Q: What does HSE06 with spin–orbit coupling give for p-type conduction in tetragonal strontium molybdate?
A: The peak τ-scaled power factor σS²/τ at room temperature is 18 ×10¹⁰ W/(m K² s), the peak τ-scaled power factor σS²/τ at 600 K is 27 ×10¹⁰ W/(m K² s) and the peak τ-scaled power factor σS²/τ at 900 K is 28 ×10¹⁰ W/(m K² s).

Q: What does r2SCAN with spin–orbit coupling give for n-type carriers in hexagonal gallium(III) sulfide?
A: The (PF/τ)_max (300 K, abs(S) ≥ 100 μV/K) is 2.1 ×10¹⁰ W/(m K² s).

Task: estimate the r2SCAN with spin–orbit coupling result for p-type conduction in Sr₄SbAsO (I4mm).
Answer: peak τ-scaled power factor σS²/τ at room temperature 5.8 ×10¹⁰ W/(m K² s), peak τ-scaled power factor σS²/τ at 600 K 14 ×10¹⁰ W/(m K² s) and peak τ-scaled power factor σS²/τ at 900 K 22 ×10¹⁰ W/(m K² s)

Task: estimate the HSE06 with spin–orbit coupling result for p-type conduction in zincblende indium antimonide (F4̄3m).
Answer: (PF/τ)_max (600 K, abs(S) ≥ 100 μV/K) 12 ×10¹⁰ W/(m K² s) and (PF/τ)_max (900 K, abs(S) ≥ 100 μV/K) 26 ×10¹⁰ W/(m K² s)

Q: What does HSE06 with spin–orbit coupling give for n-type carriers in lithium nitride hydride (Li₄NH) (I4₁/a)?
A: The (PF/τ)_max (300 K, abs(S) ≥ 100 μV/K) is 2.9 ×10¹⁰ W/(m K² s).

Q: What does HSE06 with spin–orbit coupling give for holes in SrInAlTe4 (P4/nbm)?
A: The peak τ-scaled power factor σS²/τ at room temperature is 8.9 ×10¹⁰ W/(m K² s), the peak τ-scaled power factor σS²/τ at 600 K is 20 ×10¹⁰ W/(m K² s) and the peak τ-scaled power factor σS²/τ at 900 K is 29 ×10¹⁰ W/(m K² s).

Q: What does HSE06 with spin–orbit coupling give for n-type carriers in silver cadmium gallium telluride AgCdGaTe₃ (Cm)?
A: The (PF/τ)_max (300 K, abs(S) ≥ 100 μV/K) is 1.2 ×10¹⁰ W/(m K² s) and the (PF/τ)_max (600 K, abs(S) ≥ 100 μV/K) is 17 ×10¹⁰ W/(m K² s).

Task: estimate the HSE06 with spin–orbit coupling result for p-type conduction in rubidium guanidinate (CH₄N₃Rb) (Pnma).
Answer: peak τ-scaled power factor σS²/τ at room temperature 7.8 ×10¹⁰ W/(m K² s), peak τ-scaled power factor σS²/τ at 600 K 18 ×10¹⁰ W/(m K² s) and peak τ-scaled power factor σS²/τ at 900 K 23 ×10¹⁰ W/(m K² s)

Task: estimate the HSE06 with spin–orbit coupling result for p-type conduction in YTOS (Y₂Ti₂O₅S₂) (I4/mmm).
Answer: peak τ-scaled power factor σS²/τ at room temperature 5.3 ×10¹⁰ W/(m K² s), peak τ-scaled power factor σS²/τ at 600 K 17 ×10¹⁰ W/(m K² s) and peak τ-scaled power factor σS²/τ at 900 K 37 ×10¹⁰ W/(m K² s)

Q: What does r2SCAN with spin–orbit coupling give for p-type conduction in BiSiTe₃ (R3̄) (remark: The undoped crystal's own electrons and holes change the coefficient by 10 μV/K or more up to 10¹⁹ per cm³ at 600 K and up to 10¹⁹ at 900 K, and the second set's often at heavier doping and lower temperature too. Those values, of which some even have their sign reversed, hang on the gap, and on giving electrons and holes the same relaxation time. r2SCAN usually makes a gap too narrow. HSE06 gives these bands a gap of 0.39 eV)?
A: The peak τ-scaled power factor σS²/τ at room temperature is 5.4 ×10¹⁰ W/(m K² s), the peak τ-scaled power factor σS²/τ at 600 K is 17 ×10¹⁰ W/(m K² s) and the peak τ-scaled power factor σS²/τ at 900 K is 27 ×10¹⁰ W/(m K² s).

Q: What does HSE06 with spin–orbit coupling give for electrons in LaYCu2O2Se2 (P4mm)?
A: The peak τ-scaled power factor σS²/τ at room temperature is 6.3 ×10¹⁰ W/(m K² s), the peak τ-scaled power factor σS²/τ at 600 K is 20 ×10¹⁰ W/(m K² s) and the peak τ-scaled power factor σS²/τ at 900 K is 38 ×10¹⁰ W/(m K² s).

Task: estimate the r2SCAN with spin–orbit coupling result for holes in KZn(BH4)Cl2 (P21/m) (remark: The holes are so heavy that they may hop rather than move in bands, which the calculation assumes).
Answer: peak τ-scaled power factor σS²/τ at room temperature 9.2 ×10¹⁰ W/(m K² s), peak τ-scaled power factor σS²/τ at 600 K 12 ×10¹⁰ W/(m K² s) and peak τ-scaled power factor σS²/τ at 900 K 13 ×10¹⁰ W/(m K² s)

Q: What does r2SCAN with spin–orbit coupling give for p-type conduction in Ag₂GeSe₂S (Cmc2₁) (remark: The undoped crystal's own electrons and holes change the coefficient by 10 μV/K or more up to 10¹⁸ per cm³ at 600 K and up to 10¹⁹ at 900 K, and the second set's often at heavier doping and lower temperature too. Those values, of which some even have their sign reversed, hang on the gap, and on giving electrons and holes the same relaxation time. r2SCAN usually makes a gap too narrow. HSE06 gives these bands a gap of 1.05 eV)?
A: The peak τ-scaled power factor σS²/τ at room temperature is 5.5 ×10¹⁰ W/(m K² s), the peak τ-scaled power factor σS²/τ at 600 K is 21 ×10¹⁰ W/(m K² s) and the peak τ-scaled power factor σS²/τ at 900 K is 35 ×10¹⁰ W/(m K² s).

Task: estimate the HSE06 with spin–orbit coupling result for electrons in CaSeO3 (P21/c).
Answer: peak τ-scaled power factor σS²/τ at room temperature 8.2 ×10¹⁰ W/(m K² s), peak τ-scaled power factor σS²/τ at 600 K 20 ×10¹⁰ W/(m K² s) and peak τ-scaled power factor σS²/τ at 900 K 28 ×10¹⁰ W/(m K² s)

Task: estimate the r2SCAN with spin–orbit coupling result for n-type carriers in strontium pyroniobate (Sr₂Nb₂O₇) (Cmc2₁).
Answer: peak τ-scaled power factor σS²/τ at room temperature 5.7 ×10¹⁰ W/(m K² s), peak τ-scaled power factor σS²/τ at 600 K 15 ×10¹⁰ W/(m K² s) and peak τ-scaled power factor σS²/τ at 900 K 25 ×10¹⁰ W/(m K² s)

Q: What does r2SCAN with spin–orbit coupling give for n-type carriers in Sr₄BiAsO (I4mm)?
A: The (PF/τ)_max (600 K, abs(S) ≥ 100 μV/K) is 7.5 ×10¹⁰ W/(m K² s) and the (PF/τ)_max (900 K, abs(S) ≥ 100 μV/K) is 17 ×10¹⁰ W/(m K² s).

Task: estimate the r2SCAN with spin–orbit coupling result for p-type conduction in chalcopyrite beryllium silicon nitride.
Answer: peak τ-scaled power factor σS²/τ at room temperature 44 ×10¹⁰ W/(m K² s), peak τ-scaled power factor σS²/τ at 600 K 97 ×10¹⁰ W/(m K² s) and peak τ-scaled power factor σS²/τ at 900 K 130 ×10¹⁰ W/(m K² s)

Q: What does HSE06 with spin–orbit coupling give for n-type carriers in double perovskite Ca₂AlTaO₆?
A: The peak τ-scaled power factor σS²/τ at room temperature is 8.9 ×10¹⁰ W/(m K² s), the peak τ-scaled power factor σS²/τ at 600 K is 23 ×10¹⁰ W/(m K² s) and the peak τ-scaled power factor σS²/τ at 900 K is 31 ×10¹⁰ W/(m K² s).

Task: estimate the r2SCAN with spin–orbit coupling result for n-type carriers in Ba₂SiTe₄ (P2₁/m).
Answer: peak τ-scaled power factor σS²/τ at room temperature 7.4 ×10¹⁰ W/(m K² s), peak τ-scaled power factor σS²/τ at 600 K 13 ×10¹⁰ W/(m K² s) and peak τ-scaled power factor σS²/τ at 900 K 19 ×10¹⁰ W/(m K² s)

Q: What does HSE06 with spin–orbit coupling give for electrons in Sb2O2(SO4) (P21212)?
A: The peak τ-scaled power factor σS²/τ at room temperature is 13 ×10¹⁰ W/(m K² s), the peak τ-scaled power factor σS²/τ at 600 K is 31 ×10¹⁰ W/(m K² s) and the peak τ-scaled power factor σS²/τ at 900 K is 43 ×10¹⁰ W/(m K² s).

Task: estimate the r2SCAN with spin–orbit coupling result for holes in Sr3Be2O5 (P21/c).
Answer: peak τ-scaled power factor σS²/τ at room temperature 9.7 ×10¹⁰ W/(m K² s)

Task: estimate the HSE06 with spin–orbit coupling result for holes in Zn2GeSiN4 (I-4).
Answer: peak τ-scaled power factor σS²/τ at room temperature 56 ×10¹⁰ W/(m K² s), peak τ-scaled power factor σS²/τ at 600 K 83 ×10¹⁰ W/(m K² s) and peak τ-scaled power factor σS²/τ at 900 K 88 ×10¹⁰ W/(m K² s)

Task: estimate the HSE06 with spin–orbit coupling result for n-type carriers in w-boron arsenide.
Answer: (PF/τ)_max (300 K, abs(S) ≥ 100 μV/K) 19 ×10¹⁰ W/(m K² s)

Q: What does HSE06 with spin–orbit coupling give for holes in monoclinic LiYO2 (P21/c)?
A: The peak τ-scaled power factor σS²/τ at room temperature is 39 ×10¹⁰ W/(m K² s), the peak τ-scaled power factor σS²/τ at 600 K is 50 ×10¹⁰ W/(m K² s) and the peak τ-scaled power factor σS²/τ at 900 K is 51 ×10¹⁰ W/(m K² s).